r²SCAN+rVV10 run on amorphous MgO-doped SnO2 (24 mol% MgO) (remark: a learned potential made the glass; this method failed its lab check; its conductivities tend to be low) finished: Allen–Feldman κ at 100 K = 0.426 W m⁻¹ K⁻¹, Allen–Feldman κ at 150 K = 0.583 W m⁻¹ K⁻¹, Allen–Feldman κ at 200 K = 0.696 W m⁻¹ K⁻¹, Allen–Feldman κ at 250 K = 0.776 W m⁻¹ K⁻¹, Allen–Feldman κ at 400 K = 0.902 W m⁻¹ K⁻¹, Allen–Feldman κ at 500 K = 0.941 W m⁻¹ K⁻¹
r²SCAN+rVV10 run on amorphous Ge10Si5S85 (remark: a learned potential made the glass; this method failed its lab check; its conductivities tend to be low) finished: Allen–Feldman κ at 600 K = 0.167 W m⁻¹ K⁻¹
r²SCAN+rVV10 run on amorphous In0.39Sn0.39Zn0.22O1.585 (remark: a learned potential made the glass; this method failed its lab check; its conductivities tend to be low) finished: Allen–Feldman κ at 600 K = 0.912 W m⁻¹ K⁻¹
r²SCAN+rVV10 run on amorphous Hf54Si36Al10 oxide (remark: a learned potential made the glass; this method failed its lab check; its conductivities tend to be low) finished: Allen–Feldman κ at 600 K = 0.813 W m⁻¹ K⁻¹
r²SCAN+rVV10 run on amorphous B0.55Si0.28H0.17 (mass density 1.849 g cm⁻³) (remark: a learned potential made the glass; this method failed its lab check; its conductivities tend to be low) finished: Allen–Feldman κ at 100 K = 0.275 W m⁻¹ K⁻¹, Allen–Feldman κ at 150 K = 0.380 W m⁻¹ K⁻¹, Allen–Feldman κ at 200 K = 0.447 W m⁻¹ K⁻¹, Allen–Feldman κ at 250 K = 0.490 W m⁻¹ K⁻¹, Allen–Feldman κ at 400 K = 0.554 W m⁻¹ K⁻¹, Allen–Feldman κ at 500 K = 0.573 W m⁻¹ K⁻¹
r²SCAN+rVV10 run on amorphous TiO2-Al2O3-HfO2 (33.9 mol% HfO2 and 17 mol% Al2O3, balance TiO2) (remark: a learned potential made the glass; this method failed its lab check; its conductivities tend to be low) finished: Allen–Feldman κ at 100 K = 0.411 W m⁻¹ K⁻¹, Allen–Feldman κ at 150 K = 0.621 W m⁻¹ K⁻¹, Allen–Feldman κ at 200 K = 0.785 W m⁻¹ K⁻¹, Allen–Feldman κ at 250 K = 0.907 W m⁻¹ K⁻¹, Allen–Feldman κ at 400 K = 1.11 W m⁻¹ K⁻¹, Allen–Feldman κ at 500 K = 1.18 W m⁻¹ K⁻¹
r²SCAN+rVV10 run on amorphous Se68In17Ge15 (remark: a learned potential made the glass; this method failed its lab check; its conductivities tend to be low) finished: Allen–Feldman κ at 600 K = 0.157 W m⁻¹ K⁻¹
r²SCAN+rVV10 run on amorphous Si42C41H17 at 1.916 g/cm³ (remark: a learned potential made the glass; this method failed its lab check; its conductivities tend to be low) finished: Allen–Feldman κ at 100 K = 0.335 W m⁻¹ K⁻¹, Allen–Feldman κ at 150 K = 0.501 W m⁻¹ K⁻¹, Allen–Feldman κ at 200 K = 0.620 W m⁻¹ K⁻¹, Allen–Feldman κ at 250 K = 0.703 W m⁻¹ K⁻¹, Allen–Feldman κ at 400 K = 0.839 W m⁻¹ K⁻¹, Allen–Feldman κ at 500 K = 0.882 W m⁻¹ K⁻¹